Computed values

Crystal, Symmetry, Theory, Result
NbW2Re4, I4mm, PET-MAD-S 1.6 (machine-learned potential), unit cell volume 216.5 Å³; number of formula units Z 2
rhombohedral BTO, -, r2SCAN+rVV10, cell volume (hexagonal axes) 192.6 Å³; number of atoms in the cell 15; volume per atom 12.84 Å³
TlGa3Al2Sb6, "P3m1, No. 156", HISS, unit-cell volume (Z = 1) 356.7 Å³
Sn2TeSe, "R3m, No. 160", r2SCAN+rVV10, unit cell volume (hexagonal axes) 374.6 Å³; number of formula units Z 3; volume per atom 31.22 Å³